r2SCAN+rVV10 predicts that epsilon-NbN (P63/mmc) (partner: Zn(0001)) has a Wad on Zn(0001) (r²SCAN+rVV10) of 2.30 J/m², a wetting ratio Wad/2γ with Zn(0001) (r²SCAN+rVV10) of 1.94 and a γ_int with Zn(0001) (r²SCAN+rVV10) of 1.17 J/m².